{"compound": "face-centered cubic Zr", "method": "r²SCAN", "unscreened Drude plasma frequency ħω_p [eV]": 6.53, "lowest volume plasmon energy E_p [eV]": 7.97, "plasmonic FOM (−Re ε/Im ε) at 633 nm": 0.31, "solar absorptivity of the opaque material [%]": 36, "visible light transmittance of a 10 nm film [%]": 25, "mean imaginary part of the interband dielectric function from 800 to 2500 nm": 29}
{"compound": "Bi2La4PTe", "space_group": "#10", "method": "r²SCAN+rVV10", "unscreened Drude plasma frequency ħω_p [eV]": 2.97, "lowest unscreened intraband plasma energy over electric-field directions [eV]": 2.89, "lowest volume plasmon energy E_p [eV]": 0.82, "energy width of the transparent range above the plasmon [eV]": 0.01, "solar absorptivity of the opaque material [%]": 65, "visible light transmittance of a 10 nm film [%]": 42}